Computed values

| compound | symmetry | case | theory | remark | surface energy γ [J/m²] |
|---|---|---|---|---|---|
| LiI(110) slab | Fm$\bar{3}$m | 12.8 Å thick film | DFT-PBEsol | - | 0.23 |
| ordered NiGe$_{0.5}$Si$_{0.5}$(010) slab | Pmc2$_{1}$ | 17.3 Å thick film | DFT-PBEsol | doubtful: it includes the strain energy of another functional's geometry | 2.22 |
| Sr(001) slab | Im$\bar{3}$m | 7.0 Å thick film | DFT-r2SCAN | - | 0.38 |
| BiPd(11$\bar{2}$0) slab | P6$_{3}$/mmc | 6.5 Å thick film | DFT-PBE | - | 0.72 |
| LuAcAg$_{2}$(110) slab | Fm$\bar{3}$m | - | DFT-r2SCAN | - | 0.82 |
| TiWAl(001) slab | Fmm2 | 7.0 Å thick film | PET-OMat-S (machine-learned potential) | - | 2.10 |
| ScPo(10$\bar{1}$2) slab | P6$_{3}$/mmc | - | r2SCAN+rVV10 | - | 0.77 |
| TaMnFeSi(210) slab | F$\bar{4}$3m | ISPIN = 1 | DFT-r2SCAN | - | 3.41 |
| ThBi$_{2}$(111) slab | P4/nmm | - | r2SCAN+rVV10 | - | 0.85 |
| Ba3Al2Si2H4 | R-3m | (0001) surface | r2SCAN+rVV10 | - | 0.40 |
| RhCuAl$_{4}$(100) slab | I422 | 8.9 Å thick film | DFT (LDA) | - | 1.76 |
| AlBN$_{2}$(11$\bar{2}$0) slab | P3m1 | 5.7 Å thick film | PW91 | doubtful: it includes the strain energy of another functional's geometry | 0.93 |
| YbGeTe$_{2}$(311) slab | Fd$\bar{3}$m | - | r2SCAN+rVV10 | perhaps lowered by a distortion | 0.61 |
| WTiO4 | Pmma | (100) surface, 3.9 Å film | DFT-PBEsol | - | 0.72 |
| Ta$_{6}$N$_{2}$H(11$\bar{2}$2) slab | P$\bar{3}$1m | - | DFT-r2SCAN | - | 2.71 |
| Ta2NbSi6 | C222 | (001) surface, 19.7 Å film | DFT-PBEsol | - | 2.66 |
| TaMoN$_{2}$(10$\bar{1}$0) slab | P$\bar{3}$m1 | 7.5 Å thick film | DFT-PBE | - | 2.02 |
| LaAg2Si2 | I4/mmm | (101) surface | DFT-PBE | - | 1.17 |
| TaMoC$_{2}$(10$\bar{1}$4) slab | R$\bar{3}$m | - | r2SCAN+rVV10 | - | 1.61 |
| cubic BaCl$_{2}$(111) slab | - | 4.3 Å thick film | DFT-PBEsol | - | 0.21 |
| Nb$_{3}$P$_{4}$S$_{3}$(110) slab | Im$\bar{3}$m | - | DFT-r2SCAN | - | 0.67 |
| KMgAs(100) slab | P4/nmm | 11.4 Å thick film | PET-OMat-S+D3(BJ) (machine-learned potential) | - | 0.72 |
| Zr$_{2}$TcOs(110) slab | Fm$\bar{3}$m | - | DFT-r2SCAN | - | 2.55 |
| CePH(10$\bar{1}$0) slab | P6$_{3}$/mmc | - | r2SCAN+rVV10 | - | 1.22 |
| PaIr3 | Pm-3m | (110) surface | DFT-r2SCAN | - | 2.56 |
| M'-type YTaO$_{4}$(010) slab | - | 5.5 Å thick film | r2SCAN+D3(BJ) | - | 0.94 |
| sinoite (Si$_{2}$N$_{2}$O) | - | (010)-oriented surface, 8.3 Å thick film | PW91 | doubtful: it includes the strain energy of another functional's geometry | 2.17 |
| Rh$_{2}$CoNi$_{2}$Al$_{5}$(100) slab | C2/m | 11.7 Å thick film | PW91 | doubtful: it includes the strain energy of another functional's geometry | 1.88 |
| TiGa$_{3}$(111) slab | Pm$\bar{3}$m | 6.8 Å thick film | DFT (LDA) | doubtful: it includes the strain energy of another functional's geometry | 0.98 |
| CrNbO$_{4}$(100) slab | I$\bar{4}$m2 | 7.7 Å thick film | MACE-MPA-0 (machine-learned potential) | - | 0.75 |
| LaRuGe(001) slab | P4/nmm | - | DFT-r2SCAN | - | 0.42 |
| HoCuSi(10$\bar{1}$2) slab | P6$_{3}$/mmc | - | DFT-r2SCAN | - | 1.41 |